Simulation summary

brandtite (Ca2Mn(AsO4)2·2H2O) was studied in r²SCAN+U, where its cell volume per atom equals 10.8 Å³ per atom.
Within HSE03, a (001) slab of Au5Cu2 (space group No. 15) (d_slab = 10.9 Å) (remark: doubtful: the cells may differ in a second way, such as a distortion that only some of them made, so their differences needn't come from the stated change) is found to have an E_vac − EF of 4.94 eV.
Within r²SCAN+rVV10 with HSE06 band edges, Au(100) (Fm-3m) on top of Li3NbO4(100) (I-43m) (remark: this method failed a lab check: a barrier's change between two metals on one substrate) is found to have an Ec − EF at the interface of 2.08 eV and an EF − Ev at the interface of 3.41 eV.
Within r²SCAN+U, Sr10CuFe4O20 (space group No. 87) is found to have a Fe–O nearest-neighbor distance of 1.85 Å, a Cu–O nearest-neighbor distance of 2.00 Å and a Sr–O nearest-neighbor distance of 2.42 Å.
TiVO4 (space group No. 12) was studied in r²SCAN+U, where its cell volume per atom equals 11.7 Å³ per atom.
Within SevenNet-0 (machine-learned potential), La2Ag3Au (space group No. 25) (remark: without LO-TO splitting) is found to have a highest optical phonon frequency at Γ of 147 cm^-1.
Within r²SCAN, Tl2Cr2GeS6 (space group No. 12) is found to have a magnitude of the Cr spin magnetic moment with spin-orbit coupling of 2.71 Bohr magnetons.
Within r²SCAN+rVV10, amorphous Zr58La30Si12 oxide (remark: a learned potential made the glass; this method failed its lab check; its conductivities tend to be low) is found to have a kAF (T = 300 K) of 0.822 W/m-K and a thermal diffusivity at 300 K of 0.356 mm²/s.